Computed values

DFT (PBEsol) run on tetragonal PTO (space group P4mm) (remark: doubtful: it relaxed to a cell whose proportions differ from the given one's by over 8%) finished: unit-cell volume = 63.43 Å³, number of formula units Z = 1
r2SCAN meta-GGA run on intermetallic SrAg8Ga4 (space group I4/mmm) finished: unit cell volume (26 atoms) = 474.2 Å³
PBE+U run on Cs2CuV3F12 (space group C2/m) finished: cell volume V = 613.1 Å³, number of formula units Z = 2
PBE+D3(BJ) run on indium gallium selenide InGaSe2 (space group P1) finished: unit cell volume (4 atoms) = 96.52 Å³, volume per atom = 24.13 Å³
r2SCAN meta-GGA run on intermetallic Y2Pd3Ag4 (space group C2/m) finished: unit cell volume (Z = 2) = 332.3 Å³
r2SCAN+rVV10 run on intermetallic BaAgBi (space group P63/mmc) finished: volume of the conventional unit cell = 196.4 Å³, number of formula units Z = 2
r2SCAN meta-GGA run on ZrTiCS (space group P63mc) finished: cell volume (8 atoms) = 112.0 Å³
HSE06 hybrid DFT run on Mn4FeRu3Ni4In4 (space group P-43m) finished: unit cell volume (Z = 1) = 239.0 Å³, volume per atom = 14.94 Å³
DFT (PBEsol) run on zirconium hafnium oxide ZrHf3O8 (space group C222) finished: volume of the conventional unit cell = 333.0 Å³, number of formula units Z = 2
DFT (PBEsol) run on Sn2Se3S (space group C2) finished: conventional cell volume = 355.2 Å³, number of formula units Z = 2
vdW-DF3-opt2 run on V4W2ZrHfGe4 (space group I4mm) finished: volume of the conventional unit cell = 366.8 Å³, number of atoms in the cell = 24
r2SCAN+rVV10 run on intermetallic Ta5WV4 (space group P4/mmm) finished: cell volume V (10 atoms) = 158.2 Å³, volume per atom = 15.82 Å³
Stillinger-Weber (force field) run on ZnCdSSe (space group Pm) finished: volume of the unit cell = 189.2 Å³, number of formula units Z = 2
r2SCAN meta-GGA run on fluorite-type CoSi2 (space group Fm-3m) finished: unit cell volume = 150.0 Å³, number of formula units Z = 4, volume per atom = 12.50 Å³
r2SCAN meta-GGA run on K2NaS3C3N3 (space group R3) finished: unit cell volume (hexagonal axes) = 802.1 Å³, number of formula units Z = 3
PET-OMat-S (machine-learned potential) run on ZrCr2CN2 (space group I4mm) finished: volume of the conventional unit cell = 123.4 Å³, number of atoms in the cell = 12